First-principles data

MnPd₂F₈ (No. 15) by hybrid DFT (HSE06) → calculated band gap 2.12 eV